Formula  Space group  Case  Theory  Longest As–X distance (X = first-shell neighbor) [Å]  ε_⊥ (normal to the (001) plane) [%]
CuPbAsO4  P-1  -0.75% biaxial strain in the (001) plane  r²SCAN  1.710  0.627